When CsBiGeS4 [P21/c] is calculated with r2SCAN+rVV10 shifted to the HSE06 gap, the energy at which direct absorption first reaches 1 per micrometre is 2.90 eV, the calculated excess of the optical onset over the energy gap is 0.32 eV, the energy at which direct absorption first reaches 10 per micrometre is 3.43 eV, the coefficient of direct absorption for 589 nm light is 0.00 per μm and the ideal PCE at 0.5 μm absorber thickness (direct transitions only) is 5.4 %.
We ran r2SCAN shifted to the HSE06 gap on strontium selenate [I41/amd] and found that its energy at which direct absorption first reaches 1 per micrometre is 6.46 eV, its calculated excess of the optical onset over the energy gap is 0.60 eV, its energy at which direct absorption first reaches 10 per micrometre is 7.08 eV, its coefficient of direct absorption for 589 nm light is 0.00 per μm and its ideal PCE at 0.5 μm absorber thickness (direct transitions only) is 0.0 %.
When strontia [P63/mmc] is calculated with r2SCAN shifted to the HSE06 gap, the energy at which direct absorption first reaches 1 per micrometre is 4.85 eV, the calculated excess of the optical onset over the energy gap is 0.16 eV, the energy at which direct absorption first reaches 10 per micrometre is 5.23 eV, the coefficient of direct absorption for 589 nm light is 0.00 per μm and the ideal PCE at 0.5 μm absorber thickness (direct transitions only) is 0.0 %.
We ran r2SCAN shifted to the HSE06 gap on NaGdRe4O16·4H2O [P-4n2] and found that its energy at which direct absorption first reaches 1 per micrometre is 5.81 eV, its calculated excess of the optical onset over the energy gap is 0.05 eV, its energy at which direct absorption first reaches 10 per micrometre is 5.81 eV, its coefficient of direct absorption for 589 nm light is 0.00 per μm and its ideal PCE at 0.5 μm absorber thickness (direct transitions only) is 0.0 %.
We ran r2SCAN+rVV10 shifted to the HSE06 gap on BeHCl [Cmc21] and found that its energy at which direct absorption first reaches 1 per micrometre is 7.04 eV, its calculated excess of the optical onset over the energy gap is 0.23 eV, its energy at which direct absorption first reaches 10 per micrometre is 7.68 eV, its coefficient of direct absorption for 589 nm light is 0.00 per μm and its ideal PCE at 0.5 μm absorber thickness (direct transitions only) is 0.0 %.
We ran r2SCAN shifted to the HSE06 gap on PuN3O6 [R3m] and found that its energy at which direct absorption first reaches 1 per micrometre is 3.18 eV, its calculated excess of the optical onset over the energy gap is 0.04 eV, its energy at which direct absorption first reaches 10 per micrometre is 3.91 eV, its coefficient of direct absorption for 589 nm light is 0.00 per μm and its ideal PCE at 0.5 μm absorber thickness (direct transitions only) is 2.6 %.
When UNaGeO5 [C2/c] is calculated with r2SCAN+U shifted to the HSE06 gap, the energy at which direct absorption first reaches 1 per micrometre is 5.23 eV, the calculated excess of the optical onset over the energy gap is 1.31 eV, the energy at which direct absorption first reaches 10 per micrometre is 5.48 eV, the coefficient of direct absorption for 589 nm light is 0.00 per μm and the ideal PCE at 0.5 μm absorber thickness (direct transitions only) is 0.0 %.
We ran r2SCAN+rVV10 shifted to the HSE06 gap on bromine(III) fluoride [Cmc21] and found that its energy at which direct absorption first reaches 1 per micrometre is 4.69 eV, its calculated excess of the optical onset over the energy gap is 0.62 eV, its energy at which direct absorption first reaches 10 per micrometre is 6.21 eV, its coefficient of direct absorption for 589 nm light is 0.00 per μm and its ideal PCE at 0.5 μm absorber thickness (direct transitions only) is 0.0 %.
When PrPbO2Cl [P21/m] is calculated with r2SCAN shifted to the HSE06 gap (remark: 4f levels left out), the energy at which direct absorption first reaches 1 per micrometre is 4.30 eV, the calculated excess of the optical onset over the energy gap is 0.23 eV, the energy at which direct absorption first reaches 10 per micrometre is 4.92 eV, the coefficient of direct absorption for 589 nm light is 0.00 per μm and the ideal PCE at 0.5 μm absorber thickness (direct transitions only) is 0.0 %.
We ran r2SCAN+rVV10 shifted to the HSE06 gap on SnSr2I6 [C2/m] and found that its energy at which direct absorption first reaches 1 per micrometre is 3.22 eV, its calculated excess of the optical onset over the energy gap is 0.21 eV, its energy at which direct absorption first reaches 10 per micrometre is 3.86 eV, its coefficient of direct absorption for 589 nm light is 0.00 per μm and its ideal PCE at 0.5 μm absorber thickness (direct transitions only) is 2.5 %.
We ran r2SCAN shifted to the HSE06 gap on BaPtSeO6 [P312] and found that its energy at which direct absorption first reaches 1 per micrometre is 4.00 eV, its calculated excess of the optical onset over the energy gap is 0.15 eV, its energy at which direct absorption first reaches 10 per micrometre is 4.31 eV, its coefficient of direct absorption for 589 nm light is 0.00 per μm and its ideal PCE at 0.5 μm absorber thickness (direct transitions only) is 0.1 %.
We ran r2SCAN+rVV10 shifted to the HSE06 gap on BiTlCl4 [C2/c] and found that its energy at which direct absorption first reaches 1 per micrometre is 4.27 eV, its calculated excess of the optical onset over the energy gap is 0.24 eV, its energy at which direct absorption first reaches 10 per micrometre is 4.55 eV, its coefficient of direct absorption for 589 nm light is 0.00 per μm and its ideal PCE at 0.5 μm absorber thickness (direct transitions only) is 0.0 %.
When PbRb2Si2O7 [C2/c] is calculated with r2SCAN shifted to the HSE06 gap, the energy at which direct absorption first reaches 1 per micrometre is 4.25 eV, the calculated excess of the optical onset over the energy gap is 0.53 eV, the energy at which direct absorption first reaches 10 per micrometre is 4.63 eV, the coefficient of direct absorption for 589 nm light is 0.00 per μm and the ideal PCE at 0.5 μm absorber thickness (direct transitions only) is 0.0 %.
We ran r2SCAN shifted to the HSE06 gap on ordered Sr0.5Ca0.5TiO3 [Pmc21] and found that its energy at which direct absorption first reaches 1 per micrometre is 4.13 eV, its calculated excess of the optical onset over the energy gap is 0.26 eV, its energy at which direct absorption first reaches 10 per micrometre is 4.38 eV, its coefficient of direct absorption for 589 nm light is 0.00 per μm and its ideal PCE at 0.5 μm absorber thickness (direct transitions only) is 0.0 %.
We ran r2SCAN shifted to the HSE06 gap on KGd(SeO4)2 [P-3m1] and found that its energy at which direct absorption first reaches 1 per micrometre is 6.28 eV, its calculated excess of the optical onset over the energy gap is 0.38 eV, its energy at which direct absorption first reaches 10 per micrometre is 6.89 eV, its coefficient of direct absorption for 589 nm light is 0.00 per μm and its ideal PCE at 0.5 μm absorber thickness (direct transitions only) is 0.0 %.
When V2MgO2F6 [C2] is calculated with r2SCAN+U shifted to the HSE06 gap, the energy at which direct absorption first reaches 1 per micrometre is 3.27 eV, the calculated excess of the optical onset over the energy gap is 0.02 eV, the coefficient of direct absorption for 589 nm light is 0.00 per μm and the ideal PCE at 0.5 μm absorber thickness (direct transitions only) is 2.4 %.
When FrMnInF6 [Imma] is calculated with r2SCAN+U shifted to the HSE06 gap, the energy at which direct absorption first reaches 1 per micrometre is 4.13 eV, the calculated excess of the optical onset over the energy gap is 0.72 eV, the energy at which direct absorption first reaches 10 per micrometre is 7.72 eV, the coefficient of direct absorption for 589 nm light is 0.00 per μm and the ideal PCE at 0.5 μm absorber thickness (direct transitions only) is 0.2 %.
We ran r2SCAN shifted to the HSE06 gap on SrSi2O5 [Cmce] and found that its energy at which direct absorption first reaches 1 per micrometre is 7.04 eV, its calculated excess of the optical onset over the energy gap is 0.81 eV, its energy at which direct absorption first reaches 10 per micrometre is 8.44 eV, its coefficient of direct absorption for 589 nm light is 0.00 per μm and its ideal PCE at 0.5 μm absorber thickness (direct transitions only) is 0.0 %.
We ran r2SCAN+U shifted to the HSE06 gap on CrCuNa2F7 [Pnma] and found that its energy at which direct absorption first reaches 1 per micrometre is 4.33 eV, its calculated excess of the optical onset over the energy gap is 0.00 eV, its energy at which direct absorption first reaches 10 per micrometre is 5.44 eV, its coefficient of direct absorption for 589 nm light is 0.00 per μm and its ideal PCE at 0.5 μm absorber thickness (direct transitions only) is 0.0 %.
We ran r2SCAN shifted to the HSE06 gap on AlLi5S4 [Pmmn] and found that its energy at which direct absorption first reaches 1 per micrometre is 5.04 eV, its calculated excess of the optical onset over the energy gap is 0.34 eV, its energy at which direct absorption first reaches 10 per micrometre is 5.54 eV, its coefficient of direct absorption for 589 nm light is 0.00 per μm and its ideal PCE at 0.5 μm absorber thickness (direct transitions only) is 0.0 %.
We ran r2SCAN shifted to the HSE06 gap on Li2SrBe4O6 [P4/ncc] and found that its energy at which direct absorption first reaches 1 per micrometre is 7.46 eV, its calculated excess of the optical onset over the energy gap is 0.21 eV, its energy at which direct absorption first reaches 10 per micrometre is 7.87 eV, its coefficient of direct absorption for 589 nm light is 0.00 per μm and its ideal PCE at 0.5 μm absorber thickness (direct transitions only) is 0.0 %.
We ran r2SCAN+rVV10 shifted to the HSE06 gap on MgKCsBr4 [P21/m] and found that its energy at which direct absorption first reaches 1 per micrometre is 5.66 eV, its calculated excess of the optical onset over the energy gap is 0.26 eV, its energy at which direct absorption first reaches 10 per micrometre is 6.51 eV, its coefficient of direct absorption for 589 nm light is 0.00 per μm and its ideal PCE at 0.5 μm absorber thickness (direct transitions only) is 0.0 %.
When NbCdLiO4 [Cmcm] is calculated with r2SCAN shifted to the HSE06 gap, the energy at which direct absorption first reaches 1 per micrometre is 5.47 eV, the calculated excess of the optical onset over the energy gap is 0.43 eV, the energy at which direct absorption first reaches 10 per micrometre is 6.29 eV, the coefficient of direct absorption for 589 nm light is 0.00 per μm and the ideal PCE at 0.5 μm absorber thickness (direct transitions only) is 0.0 %.
When C9H8N2O [P-1] is calculated with r2SCAN+rVV10 shifted to the HSE06 gap, the energy at which direct absorption first reaches 1 per micrometre is 3.40 eV, the calculated excess of the optical onset over the energy gap is 0.07 eV, the energy at which direct absorption first reaches 10 per micrometre is 3.49 eV, the coefficient of direct absorption for 589 nm light is 0.00 per μm and the ideal PCE at 0.5 μm absorber thickness (direct transitions only) is 1.7 %.
We ran r2SCAN shifted to the HSE06 gap on CuNpF6 [I4/m] and found that its energy at which direct absorption first reaches 1 per micrometre is 3.69 eV, its calculated excess of the optical onset over the energy gap is 0.00 eV, its energy at which direct absorption first reaches 10 per micrometre is 3.72 eV, its coefficient of direct absorption for 589 nm light is 0.00 per μm and its ideal PCE at 0.5 μm absorber thickness (direct transitions only) is 0.6 %.
When C3H3O3F4 [C2/c] is calculated with r2SCAN+rVV10 shifted to the HSE06 gap, the energy at which direct absorption first reaches 1 per micrometre is 6.71 eV, the calculated excess of the optical onset over the energy gap is 0.07 eV, the energy at which direct absorption first reaches 10 per micrometre is 6.76 eV, the coefficient of direct absorption for 589 nm light is 0.00 per μm and the ideal PCE at 0.5 μm absorber thickness (direct transitions only) is 0.0 %.
When RbKS2 [P-62m] is calculated with r2SCAN+rVV10 shifted to the HSE06 gap, the energy at which direct absorption first reaches 1 per micrometre is 3.73 eV, the calculated excess of the optical onset over the energy gap is 1.08 eV, the energy at which direct absorption first reaches 10 per micrometre is 4.69 eV, the coefficient of direct absorption for 589 nm light is 0.00 per μm and the ideal PCE at 0.5 μm absorber thickness (direct transitions only) is 2.8 %.
We ran r2SCAN shifted to the HSE06 gap on W3TiRb2O12 [C2] and found that its energy at which direct absorption first reaches 1 per micrometre is 4.51 eV, its calculated excess of the optical onset over the energy gap is 0.21 eV, its energy at which direct absorption first reaches 10 per micrometre is 4.79 eV, its coefficient of direct absorption for 589 nm light is 0.00 per μm and its ideal PCE at 0.5 μm absorber thickness (direct transitions only) is 0.0 %.
We ran r2SCAN+rVV10 shifted to the HSE06 gap on potassium calcium bromide [Cmcm] and found that its energy at which direct absorption first reaches 1 per micrometre is 5.88 eV, its calculated excess of the optical onset over the energy gap is 0.09 eV, its energy at which direct absorption first reaches 10 per micrometre is 6.56 eV, its coefficient of direct absorption for 589 nm light is 0.00 per μm and its ideal PCE at 0.5 μm absorber thickness (direct transitions only) is 0.0 %.
When KInSe2O8 [R-3] is calculated with r2SCAN shifted to the HSE06 gap, the energy at which direct absorption first reaches 1 per micrometre is 5.66 eV, the calculated excess of the optical onset over the energy gap is 0.74 eV, the energy at which direct absorption first reaches 10 per micrometre is 6.17 eV, the coefficient of direct absorption for 589 nm light is 0.00 per μm and the ideal PCE at 0.5 μm absorber thickness (direct transitions only) is 0.0 %.
We ran r2SCAN+rVV10 shifted to the HSE06 gap on C18H10F12I2N2 [P-1] and found that its energy at which direct absorption first reaches 1 per micrometre is 3.52 eV, its calculated excess of the optical onset over the energy gap is 0.00 eV, its energy at which direct absorption first reaches 10 per micrometre is 3.52 eV, its coefficient of direct absorption for 589 nm light is 0.00 per μm and its ideal PCE at 0.5 μm absorber thickness (direct transitions only) is 1.1 %.
We ran r2SCAN+rVV10 shifted to the HSE06 gap on TaCuK2Se4 [Fddd] and found that its energy at which direct absorption first reaches 1 per micrometre is 3.07 eV, its calculated excess of the optical onset over the energy gap is 0.18 eV, its energy at which direct absorption first reaches 10 per micrometre is 3.28 eV, its coefficient of direct absorption for 589 nm light is 0.00 per μm and its ideal PCE at 0.5 μm absorber thickness (direct transitions only) is 3.9 %.